NbTl₃Se₃S (#160) | r²SCAN+rVV10 | volume of the unit cell (hexagonal axes, Z = 3) 714.0 Å³
ZnMgO₂ (#160) | r²SCAN+D3(BJ)-ATM | volume of the unit cell (hexagonal axes) 140.6 Å³ | number of formula units Z 3
GeSn₃O₈ (#143) | DFT-PBE | volume of the unit cell (12 atoms) 274.8 Å³
Al₁₀NbW (#149) | PET-OMat-S (machine-learned potential) | volume of the unit cell (12 atoms) 190.0 Å³ | volume per atom 15.84 Å³